DFT results

Crystal, Space group, Case, Method, Remark, Result
Th3P4-type Nd3Te4, -, -, r²SCAN+rVV10, without LO-TO splitting, highest zone-center phonon frequency 134 cm⁻¹
SmCuSn, P63mc, -, DFT (r2SCAN), -, "electrons per atom (filled shells, Sn 5p) 3.2; band centre from the Fermi level (filled shells, Sn 5p) -2.49 eV"
L10 NiZn, -, -, DFT (r2SCAN), -, mean phonon frequency (Ni) 185 cm-1; mean phonon frequency (Zn) 182 cm-1
Ca5Sn3, "P6_3/mcm, #193", -, DFT (r2SCAN), -, nearest neighbours (Ca–Sn) 3.20 Å
ZrIn3, "I4/mmm, #139", Al at infinite dilution, DFT (r2SCAN), it replaces In, heat of solution at saturation 0.27 eV; change of volume -6.8 Å³ per solute atom
NbNi2Al8, "Immm, #71", (100) in-plane biaxial strain of +1.5%, PBEsol+DMFT, -, calculated band gap 0.00 eV
InVO4, "Pnc2, #30", absolute temperature 600 K, DFT (r2SCAN), -, median speed (heat carriers along the worst direction) 1.9 km/s; median lifetime (heat carriers along the worst direction) 1.8 ps
Sr5SeS4, "C2/m, #12", -, hybrid DFT (HSE06), -, calculated band gap 3.29 eV
Sr3PtO6, R-3, -, DFT (r2SCAN), -, net magnetic moment 0.20 μB per atom
AgSn2Se3, "C2/m, #12", Immm ordered phase, DFT (r2SCAN), -, calculated band gap 0.00 eV
CsKNbCl6, P-31c, -, r²SCAN+rVV10, -, energy above hull 92 meV/atom; cohesive energy 3.74 eV/atom; density 2.52 g/cm³
Rb4TeI7, "C2/m, #12", -, r²SCAN+rVV10, -, states at Fermi level with spin-orbit coupling 0.20 per eV per atom
C26H36MnN2O14, "P-1, #2", -, r²SCAN+rVV10, -, volume 8.7 Å³ per atom
Zr4GaC2Sb, "P-6m2, #187", -, DFT (r2SCAN), -, field gradient Vzz (Sb) -24.4 ×10²¹ V/m²; field gradient's asymmetry (Sb) 0.00; quadrupole coupling size (Sb) 320 MHz; highest NQR line (Sb) 96.1 MHz
InAl5As6, "P3m1, #156", -, PET-OMat-S (machine-learned potential), -, mean lattice thermal conductivity at 300 K 23.34 W/(m K); lattice thermal conductivity across the c axis at 300 K 28.74 W/(m K); lattice thermal conductivity along the c axis at 300 K 12.54 W/(m K); mean lattice thermal conductivity at 300 K with a single isotope of each element 23.35 W/(m K)
MgHg4Te5(312) slab, "I-4, #82", -, DFT (r2SCAN), -, surface energy 0.19 J/m²
MnCo5Ga6, Immm, -, DFT (PBEsol), -, volume 11.6 Å³ per atom
RbPuNbO6, "C2, #5", -, DFT (r2SCAN), -, "sizes of spin moments (with spin-orbit coupling, Pu) 1.59 μB; net spin moment (with spin-orbit coupling) 1.87 μB per formula unit"
LuIr3B2, "P6/mmm, #191", recoil-free γ-ray resonance absorption by iridium-193, DFT (r2SCAN), -, isomer shift against Ir metal (Ir) -0.01 mm/s
Sc4Co2CuGa, R-3m, -, DFT (r2SCAN), -, interband ε2 (3 eV) 11; interband ε2 (5 eV) 9.1
TiNb6V4O14, C2/c, -, r²SCAN+U, -, shear modulus 126 GPa; Young's modulus 308 GPa
Ag3Sn2Si3P6, I-43m, -, DFT (r2SCAN), -, field gradient Vzz (Ag) 6.05 ×10²¹ V/m²; field gradient's asymmetry (Ag) 0.90; field gradient Vzz (Sn) -13.5 ×10²¹ V/m²; field gradient's asymmetry (Sn) 0.00; field gradient Vzz (Si) -0.055 ×10²¹ V/m²; field gradient's asymmetry (Si) 0.00
GaSb, Fm-3m, -, hybrid DFT (HSE06), -, density of states within about 0.2 eV of the Fermi level 0.498 states/eV per atom; mean Fermi velocity 12.43 10⁵ m/s
WMo2O7, "Cc, #9", -, r²SCAN+rVV10, -, net magnetic moment 0.00 μB per atom
BaSbO2F, "Cmcm, #63", -, DFT (r2SCAN), has imaginary modes, most imaginary phonon frequency -51 cm-1; highest phonon frequency 676 cm-1; highest longitudinal phonon frequency at gamma 676 cm-1
Ca4Ti3O10, Pbca, holes, hybrid DFT (HSE06), "The holes are so heavy that they may hop rather than move in bands, which the calculation assumes", Seebeck coefficient at 900 K (doping 1e+18 per cm³) 871 μV/K; Seebeck coefficient at 900 K (doping 1e+19 per cm³) 672 μV/K; Seebeck coefficient at 900 K (doping 1e+20 per cm³) 474 μV/K; Seebeck coefficient at 900 K (doping 1e+21 per cm³) 275 μV/K
Ti2Fe3Si4, "Cmce, #64", -, DFT (r2SCAN), -, mean Bader basin volume (Ti) 9.9 Å³; mean Bader basin volume (Fe) 12.7 Å³; mean Bader basin volume (Si) 13.8 Å³
PbSnSSe, "P2/m, #10", "-1.5% strain along the [100] axis, no transverse cell relaxation", DFT (PBEsol), without LO-TO splitting, highest zone-center phonon frequency 205 cm⁻¹
Tl3SeF, "P2_1/m, #11", -, r²SCAN+rVV10, -, energy above hull 52 meV/atom; cohesive energy 3.09 eV/atom; density 8.63 g/cm³; formation energy with spin-orbit coupling -0.884 eV/atom
ZrV2Se4, "Cm, #8", -, DFT (r2SCAN), -, gap slope with pressure -19.0 meV/GPa; calculated gap slope with log volume 1.22 eV; calculated least direct gap slope with log volume 0.91 eV; log moment slope with log volume 0.44; hydrostatic bulk modulus 64.5 GPa
a-Zr0.9Si0.1O2–gallium nitride interface, -, -, dielectric-dependent PBE0, a learned potential made the glass, calculated insulator gap 5.70 eV
Au3ScO6, "P-1, #2", n-type conduction, HSE06 with spin–orbit coupling, -, Seebeck coefficient at 900 K (doping 1e+18 per cm³) -801 μV/K; Seebeck coefficient at 900 K (doping 1e+19 per cm³) -603 μV/K; Seebeck coefficient at 900 K (doping 1e+20 per cm³) -404 μV/K; Seebeck coefficient at 900 K (doping 1e+21 per cm³) -206 μV/K